DFT results

[r²SCAN+U and HSE06] Mg₇Mn₅O₁₂ (No. 156): largest shear thickness coupling k2 = 0.0 %, largest clamped film e31f = 0.00 C/m², largest harvesting figure = 0 GPa
[r²SCAN] K₂Cu(SO₄)Cl₂ (No. 62): effective density of valence states at 300 K = 6.9e+20 per cm³, distance to the next valence band of its spin = 0.00 eV, distance to the valence top of the other spin = 0.04 eV